Simulation summary

formula & theory & remark & valence offset (film less substrate) [eV] & conduction offset (film less substrate) [eV] & measured \\
\hline
Fm-3m Li2O(111) on C2/m AlNbO4(001) & r2SCAN+rVV10 with HSE06 band edges & - & 1.63 & 3.18 & - \\
defect chalcopyrite ZnAl$_{2}$Se$_{4}$(100)/SiO$_{2}$(110) (I-42d) interface, lattice match 2 & r2SCAN+rVV10 with HSE06 band edges & - & 2.75 & -1.85 & - \\
cubic AlAs(110)/tetragonal InGaAs$_{2}$(100) [zincblende (110)] interface, lattice match 2 & r2SCAN+rVV10 & not checked against measurements & -0.75 & 0.69 & - \\
F-43m GaAs(110) on P-4m2 InGaP2(100) [zincblende (110)], fit 3 & r2SCAN+rVV10 with HSE06 band edges & this method missed its lab check & 0.38 & -0.09 & the interface of GaAs with Ga0.5In0.5P: valence band offset = 0.3 eV (GaAs's edge is the higher, lattice-matched), conduction band offset = 0.03 eV (Ga0.5In0.5P's edge is the higher, lattice-matched) \\